Computed values

Calculations on Ba3YScS6 (R-3c) with r²SCAN+rVV10 yield a B0 of 56 GPa.
Calculations on Tl2Au4S3 (Pmmn) with DFT-r2SCAN yield a B0 of 28 GPa.